First-principles data

When TlPbCuAs2S5 (space group P-1) is calculated with r2SCAN+rVV10, the net magnetic moment μ is 0.00 Bohr magnetons per atom. When ScLaP2 (space group R-3m) is calculated with PBEsol, the volume per atom is 22.2 A^3/atom. We ran r2SCAN on RuCaO4(111) (space group Pbcn) (terminated by a half-occupied layer of O, with O, a half-occupied layer of O and 2 O beneath) and found that its computed surface gap is 0.46 eV. We ran r2SCAN on ZrSrSi2O7 (space group C2) and found that its high-frequency edge of the phonon DOS is 1090 cm-1, its maximum longitudinal phonon frequency at the Gamma point is 1087 cm-1, its first moment of the normalized phonon density of states is 451 cm-1, its Debye temperature from the mean phonon frequency is 866 K, its largest frequency gap in the phonon band structure is 151 cm-1 and its zero-point energy is 83.9 meV per atom. We ran PBEsol on AgZr2Au3 (space group P4/mmm) and found that its lowest zone-center optical phonon frequency (negative if imaginary) is 60.07 cm-1. We ran r2SCAN+rVV10 with HSE06 band edges on F_{S} in TiBa2S4 (space group Pnma) (4c position, (x, y, z) = (0.19, 0.25, 0.4), growth chemical potentials minimizing the defect's E_form) (remark: further charges may be stable) and found that its E_form (E_F at midgap) is 0.50 eV. When the 119Sn Mössbauer spectrum of K2ZnSn2Se6 (space group P4/ncc) is calculated with r2SCAN+rVV10, the Sn isomer shift δ (vs. CaSnO3 or SnO2) is 1.57 mm/s, the quadrupolar splitting for Sn is -0.70 mm/s, the EFG tensor eigenvalue V_zz for Sn is 8.28 ×10²¹ V/m² and the asymmetry parameter of the electric field gradient at Sn is 0.35. We ran r2SCAN with HSE06 band edges on interstitial Cu in Cu3SbSe3 (space group Pnma) (in the growth that favours it most) and found that its formation energy (charge +1, Fermi level at VBM) is 0.04 eV and its formation energy (charge -1, Fermi level at VBM) is 1.94 eV. When RaAsS3 (space group P2_1/c) is calculated with r2SCAN+rVV10, the formation energy is -1.14 eV atom⁻¹. We ran PBEsol on TaMnNi6 (space group P4/mmm) and found that its volume per atom is 11.4 A^3/atom. When Al_{Co} in Co2CdF6 (space group P-31m) (sublattice concentration 1/6) is calculated with BLYP (remark: doubtful: it includes the strain energy of another functional's geometry), the energy of substitution is -5.19 eV. We ran r2SCAN on InLaCa2N (space group P4/mmm) and found that its volume per atom is 25.1 A^3/atom. We ran r2SCAN+rVV10 on the tetragonal ZrO2(100)/brownmillerite-type Ca2Al2O5(010) interface and found that its work of separation is 1.98 J/m2, its smallest cross-interface atomic separation is 1.79 Å and its interface dipole potential step ΔV is -0.532 eV. We ran r2SCAN on ZrIn2 (space group Pnma) and found that its real part of the dielectric function at 633 nm is 4.9 and its Im(ε) at 633 nm is 21. When SnPbSc2O6 (space group R3) ((0001) biaxial strain, ε = +2%) is calculated with HSE06, the lowest zone-center optical phonon frequency (negative if imaginary) is 74.61 cm-1. We ran r2SCAN on ZnK4Sb2(11-20) (space group R-3m) (thickness t = 8.9 Å) and found that its surface ionization potential (IP) is 3.09 eV. When F_{O} in KTP-type potassium germanyl phosphate (position 4a, x/a = 0.23, y/b = 0.55, z/c = 0.69) is calculated with HSE06, the (+1/−1) CTL above the VBM is 4.34 eV and the (+1/−1) CTL below the CBM is 1.30 eV. When Sn3SrTe4 (space group Pm) (start: r²SCAN, carriers: holes) is calculated with G0W0 from r2SCAN, the G₀W₀ quasiparticle hole mass in the direction of smallest mass is 0.06 m_e, the hole mass m_h at the G_0W_0 level (max. over directions) is 0.12 m_e, the assured hole density-of-states effective mass (G0W0) is 0.08 m_e, the hole complexity factor (G0W0) is 1.1 and the assured Fermi surface complexity factor for holes from G0W0 is 0.9. We ran r2SCAN+rVV10 on C7H15B10CoS2 (space group P-1) and found that its avg. Bader vol. (Co) is 12.8 Å3, its avg. Bader vol. (B) is 6.0 Å3, its avg. Bader vol. (C) is 10.5 Å3, its avg. Bader vol. (H) is 9.6 Å3 and its avg. Bader vol. (S) is 28.9 Å3. We ran r2SCAN+rVV10 on PuSc2Br6 (space group C2/m) and found that its volume per atom is 28.1 A^3/atom. We ran PBEsol on La2Zn (space group Cmcm) (at the lattice parameters of MgLa2) and found that its mean nearest-neighbor separation is 3.213 Å and its average Zn-site bond length (12 nearest neighbors) is 3.484 Å. We ran HSE06 + SOC on electrons in Y6Ca2BaO12 (space group P-6) and found that its highest power factor normalised by the relaxation time at 300 K is 11 ×10¹⁰ W/(m K² s), its highest power factor normalised by the relaxation time at 600 K is 19 ×10¹⁰ W/(m K² s) and its highest power factor normalised by the relaxation time at 900 K is 25 ×10¹⁰ W/(m K² s). We ran OFR2 on Pb3NbTi2Mg6 (space group C2/m) and found that its computed band gap is 0.00 eV. When BiAuCa (space group P6_3mc) (at the lattice parameters of CaAuSb) is calculated with HSE06, the computed band gap is 0.00 eV. When Mo7Tc2Pb (space group Cmcm) is calculated with r2SCAN+rVV10, the formation energy is 0.06 eV atom⁻¹. When Al2In2PAs3 (space group Fmm2) is calculated with LDA, the volume per atom is 24.1 A^3/atom. When Ag3Cl2F (space group I4/mmm) is calculated with r2SCAN, the electron effective mass for density of states calculations is 0.34 m_e, the effective DOS N_c (T = 300 K) is 5e+18 per cm³, the splitting between the lowest and second-lowest conduction bands is 2.29 eV, the valence-band hole effective mass is 0.84 m_e, the hole DOS effective mass is 3.5 m_e and the VB effective density of states at 300 K is 1.6e+20 per cm³. We ran MACE-MPA-0 (machine-learned potential) on KMg4PAs2 (space group P4/mmm) and found that its volume per atom is 24.6 A^3/atom. When lautite (CuAsS) (space group Pnma) is calculated with r2SCAN + SOC (remark: The undoped crystal's own electrons and holes change the coefficient by 10 μV/K or more up to 10¹⁹ per cm³ at 300 K, up to 10²⁰ at 600 K and up to 10²⁰ at 900 K, and the second set's often at heavier doping and lower temperature too. Those values, of which some even have their sign reversed, hang on the overlap, and on giving electrons and holes the same relaxation time. r2SCAN can close a real gap. HSE06 gives these bands a gap of 0.57 eV), the intrinsic σ/τ along c at 300 K is 0.81 ×10¹⁸ per Ω m s, the intrinsic σ/τ along c at 600 K is 2.5 ×10¹⁸ per Ω m s and the intrinsic σ/τ along c at 900 K is 5.0 ×10¹⁸ per Ω m s. We ran r2SCAN+rVV10 on InBS3 (space group C2/c) and found that its volume per atom is 18.3 A^3/atom. We ran HSE06 on InGaTeO6 (space group P321) (temperature: 300) and found that its HSE06 κ_ph(300 K) along the crystallographic c axis from the Peierls–Boltzmann equation is 8.93 W/m·K. We ran r2SCAN on ZnNi3Ca2 (space group P6_3/mmc) and found that its plasma frequency is 2.99 eV, its √⟨v_F²⟩ is 3.03 ×10⁵ m/s, its product of resistivity and mean free path is 18.1 ×10⁻¹⁶ Ω m², its lowest Drude plasma frequency is 2.82 eV, its ω_p,max is 3.31 eV and its ρλ product along the best axis is 16.0 ×10⁻¹⁶ Ω m².